Ga₂SiS in P4̄m2 by r²SCAN+rVV10 → cell volume V 85.72 Å³, number of formula units Z 1